Calculated properties

Q: What does HSE06 + SOC give for CB electrons in Ga1 S6 Y3 in Cmc2₁, No. 36?
A: The highest power factor normalised by the relaxation time at room temperature is 15 ×10¹⁰ W/(m K² s), the highest power factor normalised by the relaxation time at 600 K is 32 ×10¹⁰ W/(m K² s) and the highest power factor normalised by the relaxation time at 900 K is 40 ×10¹⁰ W/(m K² s).

Task: estimate the r2SCAN result for Nb2 Rh1 Zn1 in P4/mmm, No. 123.
Answer: N(E_F) 0.70 per eV per atom

Q: What does r2SCAN give for the Ca2 La1 O6 Sb1 (001) surface in P2₁/c, No. 14 (O-terminated, with O and LaSb beneath, from the bulk band edges)?
A: The conduction band minimum below the vacuum level is 1.21 eV.

Q: What does PET-OMat-S (machine-learned potential) give for Se1 Te2 Ti3 in R32, No. 155?
A: The volume per atom is 20.1 Å³/atom.

Task: estimate the r2SCAN result for the (001) facet of cupromolybdite (Cu₃Mo₂O₉) (O-terminated, with O and Mo beneath).
Answer: local moment on the copper atoms nearest the surface 0.64 μB

Q: What does r2SCAN+rVV10 shifted to the HSE06 gap give for Ac2 Pb1 S4 in I-42d, No. 122?
A: The long-wavelength limit of the optical refractive index n_∞ is 2.72, the ε_∞ is 7.38, the index of refraction at 589 nm is 2.91, the zero-frequency electronic birefringence Δn(0) is 0.038, the Δn(589 nm) is 0.053 and the Abbe's number is 11.

Q: What does r2SCAN give for half-Heusler NbRuSb in F-43m, No. 216 (remark: signs depend on the cell's orientation)?
A: The ionic Pockels tensor component r41^ion is -1.15 pm/V.

Task: estimate the r2SCAN+rVV10 result for RbBiSn2Cl8 in P-1.
Answer: centre of gravity of the occupied Sn 5s states with respect to the top of the valence band -4.34 eV, 5p-projected electron count per Sn site in the occupied bands 1.4, 3p-projected electron count per Cl site in the occupied bands 5.5 and centre of gravity of the occupied Cl 3p states with respect to the top of the valence band -2.27 eV

Q: What does LDA give for the Mo1 Nb4 (110) surface in I4/m, No. 87 (film thickness 20.6 Å) (remark: doubtful: it includes the strain energy of another functional's geometry)?
A: The E_surf is 2.90 J m-2.

Task: estimate the r2SCAN shifted to the HSE06 gap result for H1 La1 O1 S1 in P2₁/m, No. 11.
Answer: energy at which direct absorption first reaches 1 per micrometre 4.02 eV, calculated onset–gap separation (E_onset − E_gap) 0.32 eV, energy at which direct absorption first reaches 10 per micrometre 4.30 eV, direct absorption coefficient at 589 nm 0.00 per μm and limiting efficiency of a 0.5-micrometre-thick solar cell based on the direct absorption spectrum 0.0 %

Task: estimate the r2SCAN result for La2 Pd9 Zr1 in P4/mmm, No. 123.
Answer: volume per atom 17.6 Å³/atom

Task: estimate the r2SCAN + SOC result for C7H5Cl2N3 in P-1.
Answer: bandgap (r2SCAN, SOC included) 3.24 eV

Task: estimate the BEEF-vdW result for ordered ZnTe₀.₇₅Se₀.₂₅ in Amm2, No. 38.
Answer: formation enthalpy -0.47 eV per atom

Q: What does r2SCAN give for alpha-cesium lead chloride?
A: The C66 is 5.4 GPa.

Task: estimate the r2SCAN result for PdPt5Bi in P4/mmm.
Answer: formation enthalpy -0.04 eV per atom

Task: estimate the HSE06 result for Ni6 Se2 Sn1 in I4mm, No. 107.
Answer: calculated electronic band gap 0.00 eV

Q: What does r2SCAN+rVV10 give for Cd1 Cl6 In1 Sc1 in P312, No. 149?
A: The ab-plane effective electron mass is 2.2 m₀.

Task: estimate the r2SCAN + SOC result for Ge1 Sb2 Se4 in R-3m, No. 166 (remark: The undoped crystal's own electrons and holes change the coefficient by 10 μV/K or more up to 10¹⁹ per cm³ at 600 K and up to 10¹⁹ at 900 K, and the second set's often at heavier doping and lower temperature too. Those values hang on the gap, and on giving electrons and holes the same relaxation time. r2SCAN usually makes a gap too narrow. HSE06 gives these bands a gap of 0.30 eV).
Answer: S (undoped, τ ∝ 1/DOS, 300 K) -36 μV/K, S (undoped, τ ∝ 1/DOS, 600 K) -29 μV/K and S (undoped, τ ∝ 1/DOS, 900 K) -40 μV/K

Task: estimate the r2SCAN+rVV10 result for Ca1 S4 Ta1 Tl1 in P2₁/m, No. 11.
Answer: principal EFG component V_zz at the Tl site -5.02 ×10²¹ V/m², η of the EFG at Tl 0.14, principal EFG component V_zz at the Ca site 2.02 ×10²¹ V/m², η of the EFG at Ca 0.36, magnitude of the Ca quadrupole coupling constant 1.99 MHz and highest NQR transition frequency for Ca 0.421 MHz

Q: What does r2SCAN+rVV10 with HSE06 band edges give for hafnium disilicide (010) on top of lead zirconate (001) (remark: this method failed a lab check: a barrier's change between two metals on one substrate)?
A: The Schottky barrier height for electrons is 0.406 eV and the Schottky barrier height for holes is 3.13 eV.

Task: estimate the r2SCAN result for In1 Pd1 Sb1 in P4₂/mmc, No. 131.
Answer: modulus of rigidity (G) 23.3 GPa, Young's modulus 64.2 GPa, Poisson ratio (ν) 0.38, D_calc 8.35 g/cm3, bulk modulus of elasticity 88.4 GPa and universal elastic anisotropy (A_U) 0.09

Q: What does r2SCAN+rVV10 give for hafnium triselenide (HfSe₃) in P2₁/m, No. 11?
A: The stiffness matrix element C11 is 104 GPa, the stiffness matrix element C12 is 19.2 GPa, the stiffness matrix element C13 is 9.4 GPa, the stiffness matrix element C22 is 141 GPa, the stiffness matrix element C23 is 16.7 GPa and the stiffness matrix element C33 is 51.1 GPa.

Task: estimate the r2SCAN+rVV10 result for C12H16O4 in P-1.
Answer: formation enthalpy -0.30 eV per atom

Task: estimate the r2SCAN + SOC result for K2 O6 Te1 Ti1 in R3, No. 146.
Answer: bandgap (r2SCAN, SOC included) 2.95 eV

Task: estimate the r2SCAN+rVV10 result for glassy Al₂₇.₃Si₁₀.₆O₆₂.₁ (remark: a learned potential made the glass).
Answer: material density 2.94 g/cm3

Task: estimate the PBEsol+D3(BJ) result for the Li2 Si1 Zn1 (110) surface in F-43m, No. 216 (film thickness 8.5 Å) (remark: doubtful: it includes the strain energy of another functional's geometry).
Answer: E_surf 1.28 J m-2

Task: estimate the r2SCAN shifted to the HSE06 gap result for Ac1 K3 Nb2 O8 in P-3m1, No. 164.
Answer: ordinary index n_o at 589 nm (E ⊥ c) 1.76 and refractive index at 589 nm for light polarized along c 1.83

Task: estimate the r2SCAN result for Ca2 O6 Sb1 Sc1 in P4/mmm, No. 123.
Answer: D_calc 4.456 g/cm3, mean nearest-neighbour (NN) spacing 2.097 angstrom, lattice constant a 3.996 angstrom, unit-cell edge length c 8.000 angstrom and mean bond length between the Sb site and its 6 nearest neighbours 1.969 angstrom

Q: What does r2SCAN with HSE06 band edges give for a Cl-on-O substitution in ordered Sr₀.₂₅Ca₀.₇₅O in Pm-3m, No. 221 (1b position, fractional coordinates 0.5, 0.5, 0.5)?
A: The trap level E_t − E_v (+1/0) is 5.00 eV and the trap depth E_c − E_t (+1/0) is 0.03 eV.

Task: estimate the r2SCAN result for B4 Cr1 Ti1 in Immm, No. 71.
Answer: net magnetic moment μ 0.31 Bohr magnetons per atom

Task: estimate the r2SCAN result for Sn5 Y2 in Pmmn, No. 59.
Answer: percent a-axis strain at 1% volumetric strain 0.28, per cent change in b-axis length for a unit-cell volume change of 1 per cent 0.27 and Δc/c_0 in percent at a ΔV/V_0 of 1% 0.45

Q: What does r2SCAN give for Bi1 In1 Ti6 in Pm-3, No. 200?
A: The calculated electronic band gap is 0.00 eV.